DFT results

Within r²SCAN+rVV10, Nb2Au3Cd2 (I4/mmm) is found to have a crystal density of 12.98 g/cc, an E_hull (compound itself excluded from the hull) of 104 meV atom⁻¹, a cohesive energy (E_coh) of 4.05 eV per atom and a DOS at the Fermi level of 0.65 per eV per atom.

tetragonal rutile stannic oxide ((001) plane strained biaxially by +2%, remaining dimensions unchanged) was studied in MACE-MPA-0 (machine-learned potential), where its lowest zone-center optical phonon frequency (negative if imaginary) equals 133.5 cm^-1.

V4Si2O11 (P-1) was studied in r²SCAN+U, where its crystal density equals 4.13 g/cc and its E_hull (compound itself excluded from the hull) equals 45 meV atom⁻¹.

Gd2Ir6Be11 (R-3m) was studied in r2SCAN, where its modulus of elasticity in shear equals 71 GPa and its Young's modulus equals 186 GPa.

Within r2SCAN, LiPdBe2 (P4/mmm) is found to have a magnetic moment of 0.0 μB/atom.

YAP (yttrium monoaluminate) was studied in r2SCAN, where its magnetic moment equals 0.0 μB/atom.

YSc2InN4 (R3m) was studied in PBE, where its average electron effective mass equals 0.42 m_e.

Within HSE06, hexagonal La2O2S (P-3m1) is found to have a calculated E_gap of 4.1 eV.

wurtzite boron monophosphide (P63mc) (+2% equibiaxial strain in (0001)) was studied in PBE+D3, where its lowest zone-center optical phonon frequency (negative if imaginary) equals 210.5 cm^-1.

Within rSCAN, Pb4C3Ge (P-4m2) is found to have a mean density of states in a window of roughly ±0.2 eV centred on EF of 0.187 states/eV per atom.

Zr6FeSn2 (P-62m) was studied in r2SCAN, where its crystal density equals 7.19 g/cc, its E_hull (compound itself excluded from the hull) equals 25 meV atom⁻¹, its cohesive energy (E_coh) equals 5.42 eV per atom and its DOS at the Fermi level equals 0.96 per eV per atom.

NaYBi (I4/mmm) was studied in MACE-MPA-0 (machine-learned potential), where its lowest zone-center optical phonon frequency (negative if imaginary) equals 44.91 cm^-1.

Within HSE06, CoAsS (Pca21) is found to have a calculated direct band gap of 2.12 eV.

Within r2SCAN, Ni5O6 (C2/m) is found to have a crystal density of 6.21 g/cc and a cohesive energy (E_coh) of 4.77 eV per atom.

CaMg2FeH8 (P-3m1) was studied in r2SCAN, where its heat of formation equals -0.4 eV per atom.

Ti2RuMo (P4/mmm) was studied in SevenNet-l3i5 (machine-learned potential), where its lowest zone-center optical phonon frequency (negative if imaginary) equals 145.7 cm^-1.

Cs4Ge2BrCl7 (Cm) was studied in r²SCAN+rVV10, where its calculated E_gap equals 2.0 eV.

BiMnSe2I (C2/m) was studied in r²SCAN+rVV10, where its heat of formation equals -0.7 eV per atom.

HfGeTe (P4/nmm) was studied in r²SCAN+rVV10, where its crystal density equals 9.91 g/cc, its E_hull (compound itself excluded from the hull) equals 14 meV atom⁻¹, its cohesive energy (E_coh) equals 5.18 eV per atom and its DOS at the Fermi level equals 0.12 per eV per atom. In experiments on HfGeTe (P4/nmm), the density is 9.88 g/cm³ (tetragonal, X-ray density).

GaVO4 (I-4) was studied in r2SCAN, where its magnetic moment equals 0.0 μB/atom.

Within r2SCAN, iridium diboride (IrB2) (Fm-3m) is found to have a crystal density of 11.16 g/cc, an E_hull (compound itself excluded from the hull) of 648 meV atom⁻¹, a cohesive energy (E_coh) of 6.03 eV per atom and a DOS at the Fermi level of 0.37 per eV per atom.

pyrochlore bismuth platinate was studied in HSE06, where its calculated direct band gap equals 2.26 eV and its calculated band gap in the presence of spin-orbit coupling equals 1.83 eV.

Within r²SCAN+rVV10, TaBS (R-3m) is found to have a crystal density of 8.85 g/cc, an E_hull (compound itself excluded from the hull) of -36 meV atom⁻¹, a cohesive energy (E_coh) of 6.95 eV per atom and a DOS at the Fermi level of 0.15 per eV per atom.

Within r2SCAN, hexagonal trisodium phosphide (+1% equibiaxial strain in (0001)) (remark: without LO-TO splitting) is found to have a maximum zone-center phonon frequency (no LO-TO splitting) of 231 cm^-1.

Within PBE+D3(BJ), an isolated sheet of PtSSe (bilayer, 180° twist, S on top of Pt) is found to have an interlayer binding energy Eb of the two sheets of 0.510 J/m².

BaAlGe (P-6m2) was studied in PET-OMAD-S (machine-learned potential), where its single-crystal elastic constant C44 equals 34.28 GPa, its Poisson's ratio (Voigt–Reuss–Hill average) equals 0.196, its longitudinal sound speed in the polycrystalline material equals 4.351 km/s, its polycrystalline shear wave velocity equals 2.676 km/s and its Debye temperature from elastic constants equals 291.2 K.

Within r2SCAN, LiAuSn (P63/mmc) is found to have a heat of formation of -0.4 eV per atom.

beryllium silicon nitride (BeSiN2) (P41212) was studied in r2SCAN, where its crystal density equals 3.12 g/cc, its E_hull (compound itself excluded from the hull) equals 27 meV atom⁻¹ and its cohesive energy (E_coh) equals 5.88 eV per atom. Experiment gives BeSiN2 (wurtzite, P63mc) a density of 3.24 g/cm³ (calculated from lattice parameters, X-ray).

A15 niobium stannide was studied in r2SCAN (remark: the magnetic order is undecided), where its magnetic moment equals 0.1 μB/atom.

L12 Ni3Ge was studied in LDA+SOC (remark: doubtful: the average over energy may be far from the value at the Fermi level itself, and can even change the other way), where its mean density of states in a window of roughly ±0.2 eV centred on EF equals 0.593 states/eV per atom.

rock-salt lead(II) telluride (Fm-3m) was studied in rev-vdW-DF2, where its Poisson's ratio (Voigt–Reuss–Hill average) equals 0.247, its longitudinal sound speed in the polycrystalline material equals 3.017 km/s, its polycrystalline shear wave velocity equals 1.749 km/s and its Debye temperature from elastic constants equals 175.0 K. When it is measured, the Poisson's ratio is 0.28 (300 K, ultrasonic pulse-echo), the longitudinal speed of sound is 2910 m/s (rock-salt, ultrasonic), the transverse speed of sound is 1559 m/s and the Debye temperature is 125 K (cubic, single crystal).

Mn3RhB (P4mm) was studied in PBE, where its crystal density equals 7.77 g/cc, its E_hull (compound itself excluded from the hull) equals 406 meV atom⁻¹, its cohesive energy (E_coh) equals 4.67 eV per atom and its DOS at the Fermi level equals 0.75 per eV per atom.